## ZrTiAs2Te2 in Imm2
DFT (PBEsol) results
unit cell volume: 249.6 Å³
number of formula units Z: 2

## BiTe<sub>2</sub> in C2/m, no. 12
DFT (r2SCAN) results
unit cell volume: 441.1 Å³
number of atoms in the cell: 12

## YNbCS in R3m, no. 160
DFT (PBEsol) results
unit cell volume (hexagonal axes): 184.1 Å³
number of formula units Z: 3

## Rb2LiAgTeS in P2/m
HSE06+D3 results
unit cell volume (Z = 2): 318.2 Å³

## Co3NiSb3As5 in Pm
PET-OMat-S (machine-learned potential) results
unit cell volume: 213.4 Å³
number of formula units Z: 1

## AuRh(CN)<sub>2</sub> in Cmmm, no. 65
DFT (r2SCAN) results
unit cell volume (12 atoms): 162.2 Å³
volume per atom: 13.52 Å³

## RbPuCl5 in C2/c
r²SCAN+rVV10 results
unit cell volume (28 atoms): 847.8 Å³

## Hf<sub>4</sub>IrNi<sub>2</sub>Zn in R-3m, no. 166
DFT (r2SCAN) results
unit cell volume (hexagonal axes): 401.5 Å³
number of formula units Z: 3
volume per atom: 16.73 Å³

## Rh<sub>4</sub>As<sub>2</sub>P<sub>3</sub>Te<sub>3</sub> in P1, no. 1
DFT (r2SCAN) results
unit cell volume (12 atoms): 220.6 Å³

## InGa<sub>3</sub>Sb<sub>3</sub>As<sub>7</sub> in R3m, no. 160
DFT (PBEsol) results
unit cell volume (hexagonal axes): 1149 Å³
number of formula units Z: 3

## Al<sub>4</sub>Ge<sub>2</sub>SiBS<sub>4</sub> in P3m1, no. 156
DFT (r2SCAN) results
unit cell volume: 243.4 Å³
number of atoms in the cell: 12

## HfTa<sub>2</sub>WC<sub>4</sub> in R3m, no. 160
MACE-MPA-0 (machine-learned potential) results
unit cell volume (hexagonal axes, Z = 3): 269.5 Å³